Calculated properties

Au2PtBa6P (space group R3) was studied in r2SCAN, where its orbital-resolved DOS at EF for Ba 5d (eV⁻¹ per Ba atom) equals 0.95, its orbital-resolved DOS at EF for Pt 5d (eV⁻¹ per Pt atom) equals 0.071, its orbital-resolved DOS at EF for Au 5d (eV⁻¹ per Au atom) equals 0.025 and its orbital-resolved DOS at EF for P 3p (eV⁻¹ per P atom) equals 0.49.
Within PBEsol, indium arsenate (space group I-4) is found to have a lowest zone-center optical phonon frequency (negative if imaginary) of 105.0 cm-1, a mean electronic dielectric constant ε∞ of 2.849, a long-wavelength index of refraction (isotropic average) of 1.688 and a birefringence Δn (ne − no) of -0.008.
Within r2SCAN, an interstitial O atom (O_i) in 4H-silicon carbide is found to have a metastable trap level Et − Ev (-1/-2) of 1.19 eV.
Within r²SCAN+rVV10, InSbF6 (space group R-3) is found to have an enthalpy of formation of -2.42 eV/atom.
Within revPBE, chalcopyrite zinc tin antimonide is found to have a volume per atom of 33.6 A^3/atom.
the tetragonal AgInS2(101)/rhombohedral Al2O3(01-12) interface was studied in r²SCAN+rVV10, where its W_sep equals 0.754 J/m², its d_min (film–substrate) equals 2.21 Å and its interface dipole equals 0.831 eV.
a tetragonal Cu2ZnGeS4(110)/triclinic In4Sn3O12(001) heterostructure was studied in r²SCAN+rVV10 with HSE06 band edges, where its Ev(Cu2ZnGeS4) - Ev(In4Sn3O12) equals 2.31 eV and its Ec(Cu2ZnGeS4) - Ec(In4Sn3O12) equals 1.19 eV.
Within r2SCAN, Ca2NiIr3Ge4 (space group P-4m2) is found to have a plasma frequency ωp of 3.95 eV, an rms Fermi velocity ⟨v_F²⟩^(1/2) of 4.40 ×10⁵ m/s, an electrical resistivity times electron MFP of 15.2 ×10⁻¹⁶ Ω m², a ħω_p,min of 2.41 eV, a largest principal value of ωp of 4.53 eV and a resistivity–mean free path product along the best axis of 11.9 ×10⁻¹⁶ Ω m².
AlNa2KH6 (space group R3) was studied in r2SCAN, where its calculated E_gap equals 3.34 eV.
Within r2SCAN, a random solid solution of Ti5Ge1.5Ga1.5 (space group P6_3/mcm) is found to have a mixing energy of -10.0 meV/atom, an Ω (regular solution model) of -0.107 eV per shared site, a net spin moment ms of 0.09 Bohr magnetons per atom, a density of 5.79 g/cm3 and a departure of the cell volume from Vegard's law (positive if larger) of -0.1 %.
Within r2SCAN, Rh4Sn3As (space group Pm) is found to have a net magnetic moment μ of 0.00 Bohr magnetons per atom.
Within r²SCAN+rVV10, the face-centered cubic Pb(110)/rhombohedral InF3(0001) interface (remark: this method failed a lab check: work of separation) is found to have a W_sep of 0.578 J/m².